First-principles data

m-HfO2, (Ba_{Hf} + Sn_{Hf}) complex by r²SCAN (remark: the host may rearrange around Ba_Hf–Sn_Hf(0); the host may rearrange around Ba_Hf(0)) -> E_b for (Ba_{Hf}–Sn_{Hf})× formed from Ba_{Hf}× + Sn_{Hf}× (> 0 is attractive) 0.58 eV
β-Ga2O3 [C2/m], (Be_{Ga} + Zn_{Ga}) complex by PBE0 (remark: the host may rearrange around Be_Ga–Zn_Ga(+2)) -> E_b for (Be_{Ga}–Zn_{Ga})•• formed from Be_{Ga}• + Zn_{Ga}• (> 0 is attractive) 0.50 eV
wurtzite GaN [P63mc], C on N's site next to Zn on Ga's site by HSE -> E_b for (C_{N}–Zn_{Ga})′ formed from C_{N}× + Zn_{Ga}′ (> 0 is attractive) 0.46 eV, E_b for (C_{N}–Zn_{Ga})′′ formed from C_{N}′ + Zn_{Ga}′ (> 0 is attractive) -0.85 eV